DFT results

When BaO5PdTb2 (P4/mbm) is calculated with r2SCAN, the 1D u_rms(Ba) at 298 K is 0.083 Å, the 1D u_rms(Tb) at 298 K is 0.064 Å, the 1D u_rms(Pd) at 298 K is 0.059 Å and the 1D u_rms(O) at 298 K is 0.089 Å.
We ran r2SCAN on HgZnTe2 (P-4m2) and found that its density is 6.80 g/cm3, its energy above the convex hull of competing phases is 13 meV per atom and its cohesion energy is 1.99 eV/atom.
When a K vacancy in K3O3SV (P21/m) (Wyckoff site 2e at 0.72, 0.25, 0.22, growth conditions giving the lowest defect formation energy) is calculated with r²SCAN with HSE06 band edges (remark: further charges may be stable), the charge-state 0 formation energy (E_F at the VB maximum) is 1.61 eV and the charge-state -1 formation energy (E_F at the VB maximum) is 2.74 eV.
When InOSc3 (Cmcm) is calculated with r2SCAN, the ε_1 at 633 nm is 0.28 and the imaginary permittivity ε″ at 633 nm is 21.
We ran r2SCAN on AlSn4Sr2Zn3 (P-4m2) and found that its formation energy from the elements is -0.4 eV/atom.
When Ca2O4Ti (Pnma) is calculated with r2SCAN, the E above hull is 0.0 meV per atom, the cohesion energy is 6.27 eV/atom and the density is 3.08 g/cm3.
When a S vacancy in Ag2Ga2SSe3 (C2) is calculated with r²SCAN with HSE06 band edges, the zero-phonon line energy E_ZPL for capture of a hole by the defect with charge -1 is 1.44 eV, the lattice reorganization energy λ (h⁺ capture, initial q = -1) is 0.23 eV, the average phonon energy for hole capture in charge state -1 is 18 meV, the lower bound to the Huang-Rhys S factor for hole capture at a centre in charge state -1 is 12.7, the classical barrier for nonradiative hole capture in charge state -1 is 1.56 eV and the emission peak energy for radiative hole capture in charge state -1 is 1.21 eV.
When a Ti-on-Ta substitution in Aurivillius-phase Bi2CaO9Ta2 (Cmc21) is calculated with HSE06, the transition level (-1/+1) above E_v is 0.89 eV, the transition level (-1/+1) below E_c is 3.36 eV, the double acceptor level (-2/-1) above E_v is 3.94 eV and the double acceptor level (-2/-1) below E_c is 0.32 eV.